First-principles data

Q: What does DFT (PBE) give for Ga2AlInSb4 in Pmm2?
A: The unit cell volume is 507.7 Å³ and the number of formula units Z is 2.

Task: estimate the r2SCAN+rVV10 result for Zn3Al2GeSe8 in P-4.
Answer: unit-cell volume 329.4 Å³, number of atoms in the cell 14 and volume per atom 23.53 Å³

Task: estimate the r2SCAN+rVV10 result for Ag3PSe4 in P2_12_12, #18.
Answer: unit cell volume (Z = 2) 392.5 Å³ and volume per atom 24.53 Å³

Task: estimate the revPBE+D3 result for cubic Laves phase LuAl2 in Fd-3m, #227.
Answer: volume of the unit cell 442.1 Å³ and number of atoms in the cell 24

Task: estimate the optB88-vdW result for MnBi2S4 in R-3m, #166.
Answer: volume of the unit cell (hexagonal axes, 21 atoms) 505.4 Å³

Task: estimate the rev-vdW-DF2 result for Sb4Se3Te3 in C2/m, #12.
Answer: volume of the unit cell 598.0 Å³ and number of formula units Z 2

Task: estimate the DFT (r2SCAN) result for L12 AgAu3 in Pm-3m.
Answer: unit-cell volume 69.76 Å³ and number of formula units Z 1

Task: estimate the optB88-vdW result for CSe2 in P-3m1.
Answer: volume of the unit cell (Z = 1) 51.85 Å³

Task: estimate the DFT (r2SCAN) result for LiAg2VO4 in Fdd2, #43.
Answer: unit cell volume (Z = 8) 947.2 Å³ and volume per atom 14.80 Å³

Task: estimate the DFT (r2SCAN) result for TaMo2 in Fmmm, #69.
Answer: unit cell volume 196.0 Å³ and number of formula units Z 4

Q: What does DFT (PBEsol) give for Sc3GeN in P4/mbm?
A: The cell volume is 160.7 Å³ and the number of formula units Z is 2.

Q: What does DFT (r2SCAN) give for ZnZr2N in R3m, #160?
A: The conventional cell volume (hexagonal axes) is 195.7 Å³ and the number of formula units Z is 3.

Task: estimate the DFT (r2SCAN) result for CaMg3Zn3 in P21/m.
Answer: cell volume (Z = 2) 300.4 Å³ and volume per atom 21.46 Å³

Task: estimate the DFT (r2SCAN) result for NaHf4B6Bi2 in P-3m1, #164.
Answer: conventional cell volume 191.6 Å³ and number of formula units Z 1

Task: estimate the AM05 result for Pt9Al2Ga in P-3m1.
Answer: unit cell volume (Z = 1) 173.9 Å³

Task: estimate the DFT (PBEsol) result for LiPtIn2 in Fm-3m, #225.
Answer: conventional cell volume 276.1 Å³, number of atoms in the cell 16 and volume per atom 17.26 Å³